AuPO4 in No. 82
functional: HSE
cell volume V (12 atoms): 151.9 Å³

FeCo in No. 74
functional: EAM (force field)
conventional cell volume (8 atoms): 90.86 Å³

Ti5Ir in C2/m
functional: r²SCAN
unit cell volume (12 atoms): 194.0 Å³
volume per atom: 16.17 Å³

GaTa2B in No. 8
functional: HSE
cell volume: 119.0 Å³
number of atoms in the cell: 8

PdMg2PrGe in No. 139
functional: r²SCAN
unit cell volume (Z = 4): 417.4 Å³

ScTaN2O in Fmm2
functional: MACE-MPA-0 (machine-learned potential)
unit cell volume (Z = 8): 507.4 Å³

hcp Ag in P63/mmc
functional: GGA-PBEsol
unit cell volume: 33.38 Å³
number of atoms in the cell: 2

CdCu2GeTe2Se2 in No. 5
functional: r2SCAN+rVV10
unit-cell volume: 405.9 Å³
number of atoms in the cell: 16
volume per atom: 25.37 Å³

NiAs-type BiMn
functional: r2SCAN+rVV10
unit cell volume: 95.12 Å³
number of formula units Z: 2
volume per atom: 23.78 Å³

Co6LiP4 in No. 187
functional: PET-OMAD-S (machine-learned potential)
unit cell volume (Z = 1): 119.0 Å³
volume per atom: 10.82 Å³

PtRh2Ru3 in No. 12
functional: r²SCAN
volume of the conventional unit cell: 332.6 Å³
number of formula units Z: 4

Cu2Rh in No. 12
functional: r²SCAN
volume of the unit cell: 148.4 Å³
number of formula units Z: 4

ZnNi2Ti in No. 123
functional: rVV10
unit cell volume: 52.43 Å³
number of formula units Z: 1

WTaTi2C4 in No. 10
functional: PET-OMat-S (machine-learned potential)
volume of the unit cell (Z = 1): 84.17 Å³

InTlHf2Sc4 in No. 123
functional: HSE12s
volume of the unit cell (16 atoms): 372.6 Å³

TiLiNO in No. 187
functional: DFT-LDA
conventional cell volume: 38.92 Å³
number of formula units Z: 1

SnCuPt4 in No. 12
functional: r²SCAN
unit cell volume: 187.0 Å³
number of formula units Z: 2
volume per atom: 15.58 Å³

Ga2ZnIr2Co2Fe in No. 74
functional: r²SCAN
cell volume (32 atoms): 407.7 Å³

Cu3RuW2Ti2 in No. 107
functional: MACE-MPA-0 (machine-learned potential)
volume of the unit cell: 229.7 Å³
number of atoms in the cell: 16

Pd4GeSi3 in No. 26
functional: SevenNet-0 (machine-learned potential)
remark: doubtful: it relaxed to a cell whose proportions differ from the given one's by over 8%
cell volume (16 atoms): 244.7 Å³

PbC2O4 in No. 2
functional: rev-vdW-DF2
cell volume V: 184.3 Å³
number of formula units Z: 2

Tl6Se2IBr in Pmn21
functional: HSE06+D3
unit cell volume (20 atoms): 640.2 Å³

AlCO3F in No. 174
functional: r²SCAN
conventional cell volume (6 atoms): 74.46 Å³
volume per atom: 12.41 Å³

MgCaRb2Sb2 in No. 11
functional: GGA-PBEsol
cell volume: 437.1 Å³
number of atoms in the cell: 12

strontium fluorapatite (Sr5P3O12F)
functional: r²SCAN
unit cell volume: 597.7 Å³
number of formula units Z: 2

SrAlF6 in Fm-3m
functional: r²SCAN
cell volume V (Z = 4): 594.6 Å³

Heusler Zn2CuAu
functional: GGA-PBE
volume of the conventional unit cell: 234.1 Å³
number of formula units Z: 4

VTa3O10 in No. 6
functional: MACE-MPA-0 (machine-learned potential)
cell volume V (14 atoms): 193.4 Å³
volume per atom: 13.82 Å³

PtV7 in No. 139
functional: r²SCAN
volume of the unit cell (16 atoms): 213.9 Å³

Cu2Si in No. 63
functional: N12
unit cell volume (Z = 4): 144.9 Å³

Zn2Hg3Se2Te3 in No. 44
functional: GGA-PBEsol
unit cell volume (20 atoms): 585.8 Å³

Ag16B15NO32 in No. 1
functional: r2SCANh
unit-cell volume (Z = 1): 920.3 Å³